Computed values

LDA run on tetragonal rutile vanadium dioxide finished: unit-cell volume (Z = 2) = 55.97 Å³, volume per atom = 9.329 Å³
HSE run on monoclinic Mo5Ta (space group P2/m, monoclinic) finished: unit-cell volume = 94.70 Å³, number of atoms in the cell = 6
r²SCAN+rVV10 run on tetragonal AgNaRbSbSe4 (space group I-4, tetragonal) finished: unit-cell volume (16 atoms) = 479.0 Å³
r²SCAN run on rhombohedral AsAu3S3 (space group R3m, rhombohedral) finished: unit-cell volume (hexagonal axes) = 462.2 Å³, number of formula units Z = 3
MACE-MPA-0+D3(BJ) (machine-learned potential) run on KYSn2O6 (space group I-42m) finished: unit-cell volume (Z = 2) = 259.9 Å³
r²SCAN run on Mg3Au5 (space group P4/mmm) finished: unit-cell volume = 140.1 Å³, number of formula units Z = 1
BEEF-vdW run on monoclinic HfSnTe4 (space group C2/m, monoclinic) finished: unit-cell volume = 407.0 Å³, number of atoms in the cell = 12
r²SCAN run on Sc5S2 (space group C2/c) finished: unit-cell volume = 567.6 Å³, number of formula units Z = 4
HSE run on rhombohedral CNNbTi (space group R3m, rhombohedral) finished: unit-cell volume (hexagonal axes) = 122.8 Å³, number of atoms in the cell = 12
MS-B86bl run on trigonal Ge2Se3Sr (space group P-3m1, trigonal) finished: unit-cell volume = 153.0 Å³, number of formula units Z = 1
GGA-PBEsol run on LaRh3B (space group Pm-3m) finished: unit-cell volume (Z = 1) = 75.35 Å³
r²SCAN run on VInF3 (space group Pm-3m) finished: unit-cell volume = 72.80 Å³, number of formula units Z = 1, volume per atom = 14.56 Å³
PET-OMAD-S (machine-learned potential) run on tetragonal MgRbSb (space group P4/nmm, tetragonal) finished: unit-cell volume (6 atoms) = 198.2 Å³
r²SCAN run on monoclinic ordered Cd0.75Zn0.25O (space group Pm, monoclinic) finished: unit-cell volume = 120.3 Å³, number of atoms in the cell = 8, volume per atom = 15.04 Å³
PET-OMat-S (machine-learned potential) run on rhombohedral As4Bi3Ga4In4Sb (space group R3m, rhombohedral) finished: unit-cell volume (hexagonal axes, Z = 3) = 1493 Å³, volume per atom = 31.10 Å³
GGA-PBEsol run on tetragonal GeLi2PbS4 (space group I-42m, tetragonal) finished: unit-cell volume = 323.8 Å³, number of formula units Z = 2, volume per atom = 20.24 Å³
MACE-MPA-0 (machine-learned potential) run on orthorhombic nickel monosilicide (space group Pnma, orthorhombic) finished: unit-cell volume = 96.62 Å³, number of formula units Z = 4
LDA run on CuBiN2 (space group I-42d) finished: unit-cell volume = 224.4 Å³, number of formula units Z = 4
r²SCAN run on cubic GaOsW6 (space group Pm-3, cubic) finished: unit-cell volume (Z = 1) = 124.1 Å³, volume per atom = 15.51 Å³
RPBE+D3 run on hexagonal lithium bromide (space group P63/mmc, hexagonal) finished: unit-cell volume (4 atoms) = 83.98 Å³, volume per atom = 20.99 Å³
GGA-PBE run on orthorhombic lanthanum tantalate (space group Cmmm, orthorhombic) finished: unit-cell volume = 180.5 Å³, number of atoms in the cell = 12, volume per atom = 15.04 Å³
r²SCAN run on orthorhombic Au4Br9Cs4I3 (space group Amm2, orthorhombic) finished: unit-cell volume = 1471 Å³, number of atoms in the cell = 40, volume per atom = 36.77 Å³
r²SCAN run on orthorhombic AuHf2Pd2 (space group Cmcm, orthorhombic) finished: unit-cell volume = 357.6 Å³, number of atoms in the cell = 20
PET-OMat-S (machine-learned potential) run on orthorhombic CoCuGa2 (space group Pmn21, orthorhombic) finished: unit-cell volume (8 atoms) = 105.1 Å³, volume per atom = 13.13 Å³
r²SCAN run on cubic B6Co21Sn2 (space group Fm-3m, cubic) finished: unit-cell volume (116 atoms) = 1162 Å³, volume per atom = 10.02 Å³
r²SCAN0 run on KCa7(O2)8 (space group P1) finished: unit-cell volume = 304.6 Å³, number of atoms in the cell = 24
GGA-PBEsol run on tetragonal AuCuSi2Y (space group I-4m2, tetragonal) finished: unit-cell volume (10 atoms) = 165.9 Å³, volume per atom = 16.59 Å³
PET-MAD-S 1.6 (machine-learned potential) run on TiAgZnIn (space group P4mm) finished: unit-cell volume (4 atoms) = 69.45 Å³
r²SCAN run on orthorhombic Co2IrZr3 (space group Cmmm, orthorhombic) finished: unit-cell volume (12 atoms) = 204.6 Å³
SevenNet-l3i5 (machine-learned potential) run on tetragonal Ca2FeNbO6 (space group P4/mmm, tetragonal) finished: unit-cell volume (10 atoms) = 127.1 Å³
SCAN run on SiGe (space group P-3m1) finished: unit-cell volume = 85.21 Å³, number of formula units Z = 2
r²SCAN run on monoclinic Mo5W2 (space group C2/m, monoclinic) finished: unit-cell volume (14 atoms) = 220.9 Å³